DFT results

* MgAgCl4 (No. 14): r2SCAN+rVV10 Curie Weiss temperature -14 K
* SnSc2K2O6 (No. 12): r²SCAN energy above hull 8 meV/atom, cohesive energy 5.46 eV/atom, density 3.87 g/cm³, formation energy with spin-orbit coupling -2.727 eV/atom
* Al2Cu2Se3S (No. 5), hole transport: r2SCAN + spin-orbit coupling Seebeck coefficient at 600 K (doping 1e+18 per cm³) 664 μV/K, Seebeck coefficient at 600 K (doping 1e+19 per cm³) 467 μV/K, Seebeck coefficient at 600 K (doping 1e+20 per cm³) 283 μV/K, Seebeck coefficient at 600 K (doping 1e+21 per cm³) 150 μV/K
* Bi3SbS2Te4 (No. 1), neutral Bi monovacancy (V(Bi)) (next to 4 S and 2 Te), 30-site supercell, all Δμ = 0 relative to the elemental phases: HSE06+D3(BJ) (remark: doubtful: it includes the strain energy of another functional's geometry) formation energy 2.63 eV
* Ru3VSi2 (0001) surface (No. 164): r²SCAN surface energy 1.49 J/m2
* Sc3RuZn2 (Cmmm), 99Ru Mössbauer spectrum: r²SCAN isomer shift against Ru metal (Ru) 0.04 mm/s, quadrupole coupling (Ru) 0.42 mm/s, field gradient Vzz (Ru) 5.37 ×10²¹ V/m², field gradient's asymmetry (Ru) 0.75
* W2ScAgO8 (No. 15): r2SCAN + spin-orbit coupling valence spin splitting 0.00 meV, valence spin splitting coefficient α 0.00 eV Å, conduction spin splitting 0.00 meV, conduction spin splitting coefficient α 0.00 eV Å
* CdRb2CsH5 (No. 140), Rb monovacancy (V(Rb)): r2SCAN with HSE06 band edges (remark: further charges may be stable) unpaired electrons (charge 0) 1, unpaired electrons (charge -1) 0.00
* Ti2S (No. 164), in the unit cell of Zr2S: r²SCAN (remark: doubtful) mean Fermi velocity 2.001 10⁵ m/s, Drude plasma energy (in the basal plane) 1.658 eV
* CuNi15V4 (No. 123): r²SCAN formation energy -0.15 eV/atom
* ordered Ga0.875Al0.125As (No. 216), neutral Ga monovacancy (V(Ga)), under Ga-rich growth conditions, 4a site at x = 0, y = 0, z = 0: r²SCAN formation energy 3.79 eV
* delta′-SrSiO3, P atom occupying a Si lattice site (P(Si)), 4e (0.45, 0.65, 0.12), under optimal growth conditions for forming this defect: r2SCAN with HSE06 band edges formation energy with Fermi level in mid gap 0.40 eV
* LiNa3P2O7 (No. 20), hole transport: HSE06 + spin-orbit coupling (remark: The holes are so heavy that they may hop rather than move in bands, which the calculation assumes) Seebeck coefficient at 300 K (doping 1e+18 per cm³) 738 μV/K, Seebeck coefficient at 300 K (doping 1e+19 per cm³) 540 μV/K, Seebeck coefficient at 300 K (doping 1e+20 per cm³) 344 μV/K, Seebeck coefficient at 300 K (doping 1e+21 per cm³) 161 μV/K
* Zn5Ba2Ge3 (No. 72): r²SCAN interband ε2 (3 eV) 17, interband ε2 (5 eV) 6.9
* Ga2Se2Te (R-3m), +1% biaxial strain in the (0001) plane: HSE06 calculated band gap 0.00 eV
* Cr3La2O12 (No. 70): r²SCAN (remark: without LO-TO splitting) highest zone-center phonon 1009 cm-1
* SnRuMn (No. 63): r²SCAN calculated band gap 0.00 eV
* Pd2Y7Se2 (No. 44): r²SCAN electrons per atom (filled shells, Y 4d) 2.0, band centre from the Fermi level (filled shells, Y 4d) -1.85 eV, electrons per atom (filled shells, Pd 4d) 9.2, band centre from the Fermi level (filled shells, Pd 4d) -3.62 eV, electrons per atom (filled shells, Se 4p) 4.7, band centre from the Fermi level (filled shells, Se 4p) -4.72 eV
* Au5Cu4 (No. 139): r²SCAN shear modulus 28.6 GPa, Young's modulus 80.8 GPa, Poisson ratio 0.41, density 15.3 g/cm³, hydrostatic bulk modulus 156 GPa, universal anisotropy index 2.1
* AlHg2CuTe4 (No. 31): r2SCAN + spin-orbit coupling (remark: The undoped crystal's own electrons and holes change the coefficient by 10 μV/K or more up to 10¹⁸ per cm³ at 600 K and up to 10¹⁹ at 900 K, and the second set's often at heavier doping and lower temperature too. Those values, of which some even have their sign reversed, hang on the gap, and on giving electrons and holes the same relaxation time. r2SCAN usually makes a gap too narrow. HSE06 gives these bands a gap of 0.80 eV) undoped conductivity over relaxation time (600 K) 0.075 ×10¹⁸ per Ω m s, undoped conductivity over relaxation time (900 K) 0.41 ×10¹⁸ per Ω m s
* Rh2BaGeAs (No. 107): r²SCAN permittivity at 633 nm (ε1) 2.3, permittivity at 633 nm (ε2) 16
* V2Si4O11 (No. 1): r2SCAN+U magnetic moment 0.00 μB/atom
* MgAs4 (No. 92), 600 K: r²SCAN lattice thermal conductivity within one 100 nm grain (a) 1.2 W/(m K), lattice thermal conductivity within one 100 nm grain (b) 1.2 W/(m K), lattice thermal conductivity within one 100 nm grain (c) 1.1 W/(m K)
* PtIrGe2 (No. 26): r²SCAN resistivity times mean free path along worst axis 50.3 ×10⁻¹⁶ Ω m²
* alpha-Al2O3 (R-3c), interstitial Cu: PBE0 (remark: the host may rearrange around Cu_i(-1)) metastable transition level above valence band (0/-1) 7.14 eV
* FeCrTl2F6 (No. 139), neutral interstitial Li (Li(i)), calculated in a cell of 30 atoms: MN15 (remark: doubtful) calculated widest gap near the Fermi level 2.943 eV, calculated gap between filled and empty levels 0.000 eV
* Nb10Ge6B (No. 162): r²SCAN mean Bader charge (Nb) 0.90 e, mean Bader charge (Ge) -1.24 e, mean Bader charge (B) -1.55 e
* InCu2Hf (No. 225): r²SCAN formation energy -0.21 eV/atom
* BaS2 (No. 15), Br atom occupying a S lattice site (Br(S)): r2SCAN+rVV10 with HSE06 band edges unpaired electrons (charge +1) 0.00, unpaired electrons (charge 0) 1, unpaired electrons (charge -1) 0.00
* NbAl3Ca3Si2O14 (No. 150), Pr atom occupying a Ca lattice site (Pr(Ca)): r2SCAN with HSE06 band edges (remark: further charges may be stable) emission width at 300 K (hole capture at charge 0) 0.73 eV
* LiNp2F8 (C2/m): r2SCAN+U magnetic moment 0.00 μB/atom
* Na2Zn2Si2O7 (Ama2), at 600 K: r²SCAN frequency below which heat is carried (50%) 57 cm-1, frequency below which heat is carried (90%) 141 cm-1